Computed values

Within MACE-MPA-0 (machine-learned potential), In4Sn3Pb (space group C222) is found to have a volume of the conventional unit cell of 450.0 Å³ and a number of atoms in the cell of 16.